Simulation summary

Within r2SCAN+rVV10, Zn4Sb2Te3 (I41/amd) is found to have a unit-cell volume (Z = 4) of 1036 Å³.

MgSnO2 (I4mm) was studied in PBE+D3(BJ), where its unit-cell volume (8 atoms) equals 136.2 Å³.

Within HSE06+D3(BJ), triclinic C12H10Cl2ZnN2O4 (P-1) is found to have a unit-cell volume of 324.5 Å³ and a number of formula units Z of 1.

Within r2SCAN+rVV10, GeTe (P63mc) is found to have a unit-cell volume (4 atoms) of 134.0 Å³.